compound  space group  theory  remark  result
CoNiGeSi  P21, #4  SevenNet-l3i5 (machine-learned potential)  -  cell volume V (Z = 2) 95.84 Å³
Ag8SiS6  Pna21, #33  r²SCAN  -  volume of the unit cell 1190 Å³; number of formula units Z 4
ordered LiTa0.5Nb0.5O3  R-3, #148  PET-MAD-S 1.6 (machine-learned potential)  -  unit cell volume (hexagonal axes) 317.0 Å³; number of atoms in the cell 30; volume per atom 10.57 Å³
elemental manganese (Mn)  I4/mmm, #139  PBE  -  cell volume 23.03 Å³; number of atoms in the cell 2
Cu2FeSnS4  Fmm2  PBEsol  -  cell volume (Z = 4) 608.6 Å³
Ag3HfRh8  P3m1, #156  r²SCAN  -  unit-cell volume (12 atoms) 187.9 Å³
CuInZrSe2S  Pnma, #62  r2SCAN+rVV10  -  unit cell volume 544.8 Å³; number of atoms in the cell 24; volume per atom 22.70 Å³
Zr2Ti4Ag3  I4/mmm, #139  r²SCAN  -  volume of the conventional unit cell (18 atoms) 330.3 Å³
Cu3Ag3Sn2  Pm, #6  PBEsol  -  unit-cell volume 138.7 Å³; number of formula units Z 1
CaCoZr2O6  R-3  r²SCAN  -  conventional cell volume (hexagonal axes, Z = 6) 756.0 Å³
HfNF  R-3m, #166  r2SCAN+D3(BJ)  -  volume of the unit cell (hexagonal axes, Z = 6) 205.6 Å³
Y2Sc  P-62m, #189  r²SCAN  -  unit cell volume 276.2 Å³; number of formula units Z 3
SbAl3N4  P-43m, #215  LAK  -  unit cell volume (Z = 1) 99.95 Å³; volume per atom 12.49 Å³
Ga4AlBN4Bi2  Cm, #8  optB88-vdW  -  volume of the unit cell (Z = 2) 416.8 Å³
AgIn12Bi3  P4/mmm, #123  r²SCAN  -  volume of the conventional unit cell (16 atoms) 436.8 Å³
Cs2RuF6  P-3m1, #164  SevenNet-l3i5 (machine-learned potential)  -  volume of the unit cell (Z = 1) 177.1 Å³; volume per atom 19.68 Å³
CsK2  P63/mmc  r²SCAN  -  unit-cell volume (12 atoms) 1112 Å³
CsVBr3  P63/mmc, #194  PET-OMat-S+D3(BJ) (machine-learned potential)  not the ground state  conventional cell volume (10 atoms) 315.1 Å³
Hf2V4CN5  P3m1, #156  PBEsol  -  cell volume (12 atoms) 114.4 Å³; volume per atom 9.536 Å³
TiAu4Zn3  Cmmm, #65  PBEsol  -  unit cell volume 250.1 Å³; number of atoms in the cell 16
Ba3SiS5  I4/mcm  r²SCAN  -  unit cell volume (36 atoms) 974.9 Å³
SnGe4Si  P3m1  PET-OMAD-S (machine-learned potential)  -  unit-cell volume 144.5 Å³; number of formula units Z 1
Co2NiSn  F-43m, #216  LDA  -  unit cell volume (Z = 4) 194.3 Å³
ruthenium monosilicide (RuSi)  P63/mmc, #194  r2SCAN+rVV10  -  unit cell volume (4 atoms) 66.44 Å³; volume per atom 16.61 Å³